Calculated properties

SnSr₂SiGe [Pm] was studied in BEEF-vdW, where its conventional cell volume (Z = 1) equals 142.6 Å³ and its volume per atom equals 28.51 Å³.
Zn₃Rh₂Mg [P2₁/m] was studied in GGA-PBEsol, where its conventional cell volume equals 166.9 Å³ and its number of atoms in the cell equals 12.
Within HSEsol, příbramite (CuSbSe₂) is found to have a conventional cell volume (16 atoms) of 373.0 Å³.
Within rev-vdW-DF2, WTa₂Te₄S₂ [Cm] is found to have a conventional cell volume of 433.0 Å³ and a number of formula units Z of 2.
TaScCa₂O₆ [P2₁/c] was studied in GGA-PBE, where its conventional cell volume (Z = 2) equals 249.2 Å³ and its volume per atom equals 12.46 Å³.
ZnMgBaGe₂ [I-4m2] was studied in r²SCAN, where its conventional cell volume (Z = 2) equals 230.7 Å³ and its volume per atom equals 23.07 Å³.
Within r2SCAN+rVV10, RbOH [Cmc2₁] is found to have a conventional cell volume (Z = 4) of 182.6 Å³.
Within GGA-PBEsol, Mg₆Ba₆AsP₅H₆ [P31m] is found to have a conventional cell volume (Z = 1) of 489.7 Å³ and a volume per atom of 20.40 Å³.
Within r²SCAN, Ni₂Zr₃ [Cmmm] is found to have a conventional cell volume (10 atoms) of 181.3 Å³ and a volume per atom of 18.13 Å³.
Within r2SCAN+U, ZrCr₂NiO₆ [Pna2₁] is found to have a conventional cell volume of 420.4 Å³, a number of formula units Z of 4 and a volume per atom of 10.51 Å³.
Ru2PdPtO8 [Immm] was studied in r²SCAN, where its conventional cell volume (24 atoms) equals 255.3 Å³.
Within rev-vdW-DF2, GeBi₂Se₂Te₂ [R3m] is found to have a conventional cell volume (hexagonal axes) of 622.6 Å³, a number of atoms in the cell of 21 and a volume per atom of 29.65 Å³.
orthorhombic SiSe₂ [Ibam] was studied in PBE+D3(BJ), where its conventional cell volume equals 324.6 Å³ and its number of formula units Z equals 4.
RhNi [R-3m] was studied in WC, where its conventional cell volume (hexagonal axes, 6 atoms) equals 73.76 Å³ and its volume per atom equals 12.29 Å³.
Sn₂GeSiO₈ [C2/m] was studied in rigid-ion Morse (force field), where its conventional cell volume equals 498.9 Å³ and its number of formula units Z equals 4.
AlZnMg [I4mm] was studied in HSE12s, where its conventional cell volume (Z = 2) equals 106.6 Å³.
Within HSE06, AuCa₂P [R-3m] is found to have a conventional cell volume (hexagonal axes, 12 atoms) of 327.4 Å³ and a volume per atom of 27.28 Å³.
Within r²SCAN, Zn₁₁Li₁₃N₁₂ [P3m1] is found to have a conventional cell volume (36 atoms) of 342.4 Å³.
Ge₃As₂P [C2/m] was studied in PET-OMat-S+D3(BJ) (machine-learned potential) (remark: doubtful: it relaxed to a cell whose proportions differ from the given one's by over 8%), where its conventional cell volume equals 515.3 Å³, its number of atoms in the cell equals 24 and its volume per atom equals 21.47 Å³.
ZrFeIrIn [F-43m] was studied in SCAN, where its conventional cell volume (Z = 4) equals 255.5 Å³.
Sn₂Ru₇ReSc₆ [R-3m] was studied in r²SCAN, where its conventional cell volume (hexagonal axes, Z = 3) equals 782.9 Å³.
Within PBE+D3(BJ), Bi₃Te₂Se [P-3m1] is found to have a conventional cell volume of 385.5 Å³ and a number of formula units Z of 2.
rhombohedral CsGeI₃ was studied in r2SCAN+rVV10, where its conventional cell volume (hexagonal axes) equals 630.3 Å³ and its number of atoms in the cell equals 15.
PdFe₆LiN₂ [Immm] was studied in r²SCAN, where its conventional cell volume (20 atoms) equals 222.4 Å³.